Computed values

compound	theory	remark	result
cubic K(100) with a tetragonal In(001) overlayer, coincidence cell 2	r²SCAN+rVV10	-	work of separation per unit area 0.821 J m-2; shortest nearest-neighbour distance across the interface 3.49 Å; work function difference (In minus K) 1.88 eV
rhombohedral CrBr3(0001) with a hexagonal BaTiSi3O9(0001) overlayer	r²SCAN+rVV10	-	work of separation per unit area 0.236 J m-2; shortest nearest-neighbour distance across the interface 3.09 Å; interface dipole 0.0298 eV
Pm-3m YB6(111) on Pm-3n V3Ge(111)	r²SCAN+rVV10	-	work of separation per unit area 3.11 J m-2; shortest nearest-neighbour distance across the interface 2.00 Å; work function difference (YB6 minus V3Ge) 0.25 eV
P6422 TaSi2(10-10) on I-42d AgInS2(110)	r²SCAN+rVV10	this method failed a lab check: work of separation	work of separation per unit area 1.73 J m-2
rhombohedral B(01-12) with a rhombohedral Sb2TeSe2(0001) overlayer	r²SCAN+rVV10	-	work of separation per unit area 2.25 J m-2; shortest nearest-neighbour distance across the interface 2.24 Å
Pa-3 MgSe2(110) on Ia-3 La2O3(110)	r²SCAN+rVV10	-	work of separation per unit area 0.81 J m-2; shortest nearest-neighbour distance across the interface 1.76 Å; interface dipole 2.04 eV
orthorhombic CaSnO3(001) with a cubic GaAs(110) overlayer	r²SCAN+rVV10	-	work of separation per unit area 1.32 J m-2; shortest nearest-neighbour distance across the interface 1.96 Å; interface dipole 1.16 eV
tetragonal MgTa2O6(100) with a cubic Nb(100) overlayer	r²SCAN+rVV10	this method failed a lab check: work of separation	work of separation per unit area 1.96 J m-2
monoclinic MgMoO4(110) with a rhombohedral RbErO2(10-11) overlayer	r²SCAN+rVV10	-	work of separation per unit area 0.794 J m-2; shortest nearest-neighbour distance across the interface 2.05 Å; interface dipole -3.17 eV
tetragonal CaMoO4(112) with a cubic NiAl(110) overlayer	r²SCAN+rVV10	this method failed a lab check: work of separation	work of separation per unit area 0.66 J m-2
tetragonal InGaAs2(100) [zincblende (110)] with a cubic PaIr3(110) overlayer	r²SCAN+rVV10	this method failed a lab check: work of separation	work of separation per unit area 3.20 J m-2
Fd-3m MgAl2O4(110) on Pna21 BiInO3(100)	r²SCAN+rVV10	-	work of separation per unit area 2.66 J m-2; shortest nearest-neighbour distance across the interface 1.81 Å; interface dipole 0.09 eV
cubic PaAs(100) with a cubic RhSi(100) overlayer	r²SCAN+rVV10	-	work of separation per unit area 2.30 J m-2; shortest nearest-neighbour distance across the interface 2.58 Å; work function difference (RhSi minus PaAs) 1.28 eV
rhombohedral MoS2(0001) with a cubic LiBr(100) overlayer	r²SCAN+rVV10	-	work of separation per unit area 0.248 J m-2; shortest nearest-neighbour distance across the interface 3.61 Å; interface dipole -0.114 eV
orthorhombic NiSi(011) with a cubic Li(100) overlayer, coincidence cell 3	r²SCAN+rVV10	-	work of separation per unit area 2.42 J m-2; shortest nearest-neighbour distance across the interface 2.42 Å; work function difference (Li minus NiSi) -1.78 eV
Fm-3m Ag(100) on I-42m Cu2CdGeTe4(001)	r²SCAN+rVV10	this method failed a lab check: work of separation	work of separation per unit area 1.02 J m-2